Compound, Symmetry, Functional, Result
BaRh₂Sb₂, No. 139, r2SCAN+rVV10, volume of the conventional unit cell (Z = 2) 244.9 Å³
BaYCuO₃, No. 194, r2SCAN, volume of the conventional unit cell (12 atoms) 202.3 Å³
Al2Ga2P3As, Cm, PET-OMat-S (machine-learned potential), volume of the conventional unit cell 344.4 Å³; number of formula units Z 2; volume per atom 21.52 Å³
Pd₄Cu₅, No. 139, MACE-MPA-0 (machine-learned potential), volume of the conventional unit cell 245.7 Å³; number of formula units Z 2
SrMgZrPt₂, No. 119, HSE12s, volume of the conventional unit cell 227.2 Å³; number of atoms in the cell 10
SO₃ (sulfuric anhydride), No. 167, r2SCAN, "volume of the conventional unit cell (hexagonal axes, 24 atoms) 184.6 Å³"
SnSi₂Ge, No. 44, HSE06, volume of the conventional unit cell 383.9 Å³; number of formula units Z 4
Cs₂CdPbBr₆, No. 225, PBE+D3(BJ), volume of the conventional unit cell (Z = 4) 1514 Å³
zincblende cuprous bromide, -, GFN1-xTB (tight binding), volume of the conventional unit cell (Z = 4) 196.0 Å³
Zr (zirconium), No. 225, PBEsol, volume of the conventional unit cell (4 atoms) 89.01 Å³
Ta₄Re, No. 87, r2SCAN, volume of the conventional unit cell (10 atoms) 173.0 Å³
UTc2Ga, Fm-3m, PBE, volume of the conventional unit cell 269.9 Å³; number of formula units Z 4